Computed values

SnMgCa in F-43m by PBEsol+D3 → volume of the conventional unit cell (Z = 4) 345.5 Å³
LiMoTa2 in P4/mmm by SG4 → volume of the conventional unit cell (Z = 1) 63.13 Å³, volume per atom 15.78 Å³
MgRh in R-3m by DFT (r2SCAN) → volume of the conventional unit cell (hexagonal axes, 6 atoms) 88.35 Å³
Rh3Bi2Se2 in C2/m by DFT (r2SCAN) → volume of the conventional unit cell (28 atoms) 593.6 Å³